1. B19 PtTi [Pmma], +4.5% axial strain in the [001] direction: MEAM (force field) lowest zone-center optical phonon frequency (negative if imaginary) 97.51 1/cm
2. tetragonal Sn3Ge5 [P-4m2]: DFT (PBEsol) lowest zone-center optical phonon frequency (negative if imaginary) 46.18 1/cm
3. rhombohedral CB4Cl6O [R3m], external pressure of 1.5 GPa: rVV10 lowest zone-center optical phonon frequency (negative if imaginary) 37.17 1/cm
4. tetragonal Ga5P4Sb [I-4m2]: DFT (r2SCAN) lowest zone-center optical phonon frequency (negative if imaginary) 58.16 1/cm, mean phonon thermal conductivity κph at a temperature of 300 K 28.58 W/m-K, lattice thermal conductivity perpendicular to the c axis at 300 K 34.58 W/m-K, orientation-averaged phonon thermal conductivity at 300 K for isotopically pure material 29.75 W/m-K
5. Mg3Hf2TiIr3Ga3 [Imm2]: DFT (r2SCAN) lowest zone-center optical phonon frequency (negative if imaginary) 69.13 1/cm, orientationally averaged electronic relative permittivity εr,∞ 18.01, static refractive index n(0) averaged over directions 4.243
6. trigonal CuAgBrI [P3m1]: WC lowest zone-center optical phonon frequency (negative if imaginary) 20.81 1/cm
7. wurtzite gallium arsenide [P63mc], sheared by +2.25% between the [0001] and [11-20] axes: PET-MAD-S 1.6 (machine-learned potential) lowest zone-center optical phonon frequency (negative if imaginary) 63.35 1/cm
8. cubic AlYLaZn [F-43m]: HISS lowest zone-center optical phonon frequency (negative if imaginary) 114.9 1/cm